First-principles data

compound, space group, system, method, remark, result
SbSe₂Te₃Y₆, "C2/m, monoclinic", -, r2SCAN+rVV10, -, elastic constant (C11) 115 GPa; elastic constant (C12) 40.7 GPa; elastic constant (C13) 55.2 GPa; elastic constant (C22) 116 GPa; elastic constant (C23) 57.3 GPa; elastic constant (C33) 102 GPa
NbNi₆Ti₅, "Immm, orthorhombic", -, PBEsol, -, volume 13.1 Å³/atom
corundum (Al₂O₃), -, Hf_{Al}–N_{O}, PBE0, Hf_Al–N_O(+4) may not be converged, transition level above valence band (+4/+2) 0.83 eV
GeNi, "P6₃/mmc, hexagonal", at the lattice parameters of NiSn, r2SCAN, -, mean distance to the nearest neighbour 2.563 Å; mean distance from the Ge site to its 6 nearest neighbours 2.604 Å
MgO₂Zn, "P-6m2, hexagonal", +0.8% axial strain in the [1-100] direction, r2SCAN, -, volume 11.2 Å³/atom
CS₂V₂, "R-3m, rhombohedral", -, r2SCAN+rVV10, -, mean Bader charge (V) 1.55 e; mean Bader charge (C) -1.72 e; mean Bader charge (S) -0.69 e
C₄H₅N₃I₂, "P-1, triclinic", -, r2SCAN+rVV10 shifted to the HSE06 gap, -, onset of direct absorption at 1 per μm 4.78 eV; calculated onset above band gap 0.20 eV; onset of direct absorption at 10 per μm 4.96 eV; direct absorption at 589 nm 0.00 per μm; efficiency of an ideal solar cell 0.5 μm thick by direct absorption 0.0 %
AgLa₃S₇Si, "P6₃, hexagonal", (10-11) surface, r2SCAN+rVV10, -, surface energy 0.89 J/m2
Ba₃Cu₆La₃O₁₄, "Fmm2, orthorhombic", -, r2SCAN, -, energy of formation -2.13 eV/atom
C₂Ga₂TaTi₃, "P3m1, trigonal", -, r2SCAN, -, calculated band gap 0.00 eV
GeO₈Sn₃, "P2/m, monoclinic", -, PBEsol, -, density 6.698 g/cm³; mean distance to the nearest neighbour 1.992 Å; lattice constant a 4.674 Å; lattice constant b 3.146 Å; lattice constant c 9.389 Å; β of the conventional cell 90.63 °
70SnO₂·16SiO₂·14ZnO glass, -, -, r2SCAN+rVV10, a learned potential made the glass; this method failed its lab check; its conductivities tend to be low, Allen-Feldman thermal conductivity at 300 K 0.725 W/(m K); thermal diffusivity at 300 K 0.304 mm²/s
Cu₂Sc₃, "P-3m1, trigonal", -, PBEsol, -, volume 19.0 Å³/atom
D03 AlFe₃, -, (311) surface, r2SCAN, -, work function 3.96 eV
ClCsH₆N₂, "C2/c, monoclinic", -, r2SCAN+rVV10 shifted to the HSE06 gap, -, refractive index at long wavelengths 1.59; electronic permittivity 2.52; refractive index at 589 nm 1.60; birefringence at long wavelengths 0.006; birefringence at 589 nm 0.005; Abbe number 52
Ge₄Ni₆Y, "P-6m2, hexagonal", -, r2SCAN, -, resistivity times mean free path along worst axis 21.6 ×10⁻¹⁶ Ω m²
Ge₂K₃LaO₇, "P6₃/mmc, hexagonal", -, HSE06, -, calculated least direct gap 4.83 eV; calculated band gap with spin-orbit coupling 4.83 eV
SSe₅Sn₄, "C2/m, monoclinic", -, r2SCAN+rVV10, -, shear modulus 18.5 GPa; Young's modulus 47.2 GPa; Poisson ratio 0.28; density 5.62 g/cm³; hydrostatic bulk modulus 29.4 GPa; universal anisotropy index 1.8
Cd₄RhSc, "F-43m, cubic", -, r2SCAN, -, energy of formation -0.12 eV/atom
KPaI6, C2/m, -, r2SCAN+rVV10, -, effective density of valence states at 300 K 4.7e+19 per cm³; distance to the next valence band 0.15 eV
BaO3, Aea2, -, "an optimally tuned hybrid (PBE-based, with a spin-orbit correction)", -, "calculated excess of the least direct gap over the band gap, by the optimally tuned hybrid 0.00 eV"
In0.75Ga0.25As0.4375P0.5625/InP on InP(001), -, -, HSE06 + SOC, -, electron barrier from the first layer into the second 0.156 eV; hole barrier from the first layer into the second 0.229 eV; calculated first layer's gap 0.999 eV; calculated second layer's gap 1.384 eV
AsMn₂Sb, "P-6m2, hexagonal", -, r2SCAN, -, states at Fermi level with spin-orbit coupling 0.44 per eV per atom
Ir2CrAl, I4/mmm, -, r2SCAN, -, resistivity times mean free path along worst axis 45.9 ×10⁻¹⁶ Ω m²